| Compound | Space group | Functional | Result |
|---|---|---|---|
| A-type Eu2O3 | P-3m1 | r2SCAN | centroid of the phonon DOS 266 cm-1; equivalent Debye temperature for the first phonon frequency moment 510 K; largest frequency gap in the phonon band structure 0 cm-1; ZPE 49.4 meV per atom; specific heat at constant volume at 298 K 0.302 J/g·K |
| Sn3As4 | P-43m | r2SCAN+rVV10 | centroid of the Sn-projected phonon DOS 130 cm-1; centroid of the As-projected phonon DOS 154 cm-1 |
| AlIrY | Pnma | r2SCAN | centroid of the Y-projected phonon DOS 141 cm-1; centroid of the Ir-projected phonon DOS 97 cm-1; centroid of the Al-projected phonon DOS 263 cm-1 |
| CsCl-type CsBr | Pm-3m | r2SCAN+rVV10 | centroid of the Cs-projected phonon DOS 56 cm-1; centroid of the Br-projected phonon DOS 76 cm-1 |